cadmium mercury zinc telluride (CdHgZn₂Te₄) (space group Cm) by Stillinger-Weber (force field) => unit cell volume (16 atoms) 495.2 Å³
CsCl-type LuPd by DFT (r2SCAN) => unit-cell volume (2 atoms) 39.86 Å³, volume per atom 19.93 Å³
Li5PS4Cl2 (space group Amm2) by PET-MAD-S 1.6+D3(BJ) (machine-learned potential) => cell volume 429.8 Å³, number of formula units Z 2
Fe7Al2 (space group P-3m1) by DFT (r2SCAN) => cell volume (Z = 1) 108.3 Å³, volume per atom 12.04 Å³
zirconium hafnium nitride (Zr₂HfN) (space group Immm) by DFT (r2SCAN) => unit cell volume 144.9 Å³, number of formula units Z 2
indium gallium aluminum phosphide (InGaAl₂P₄) (space group P-4m2) by DFT-PBEsol => volume of the unit cell 171.8 Å³, number of formula units Z 1, volume per atom 21.47 Å³
barium vanadium oxide (Ba₂VO₄) (space group P2₁/c) by PBE+U => volume of the conventional unit cell 503.2 Å³, number of formula units Z 4
B₁₅Bi₂K₇O₃₀Sr (space group R32) by DFT (r2SCAN) => volume of the conventional unit cell (hexagonal axes) 2369 Å³, number of formula units Z 3